NaCuPdBr6 (R3) was studied in r2SCAN+rVV10, where its total spin moment per formula unit equals 0.00 μB.
Within r2SCAN+rVV10, Sb4O5Br2 (No. 14) is found to have a magnetic moment per formula unit of 0.00 μB.
Within DFT-r2SCAN, PdAsS (Pnma) is found to have a total magnetic moment of 0.00 μB per formula unit.
SnPt2S6 (No. 162) was studied in HSE06+D3, where its magnetic moment equals 0.00 μB per formula unit.